First-principles data

When In2TiBr6 [No. 162] is calculated with r²SCAN+rVV10, the magnetic moment per formula unit is 0.00 μB. When NaLiZnSe2 [No. 119] is calculated with r²SCAN, the magnetic moment per formula unit is 0.00 μB. We ran PBEsol+U on HfV3O8 [No. 47] (remark: another spin order may be lower) and found that its magnetic moment per formula unit is 3.0 μB. We ran r²SCAN on LaIrIn [P63/mmc] and found that its magnetic moment per formula unit is 0.00 μB. When KPt2S3 [R-3m] is calculated with GGA-PBE, the magnetic moment per formula unit is 0.00 μB. We ran r²SCAN+rVV10 on Rb4(O2)Br3 [No. 15] and found that its magnetic moment per formula unit is 1.00 μB. When Ni2Pd [No. 187] is calculated with GGA-PBEsol (remark: another spin order may be lower), the magnetic moment per formula unit is 1.63 μB. We ran r²SCAN+rVV10 on Ra3Ba5Pb4 [No. 164] and found that its magnetic moment per formula unit is 0.00 μB.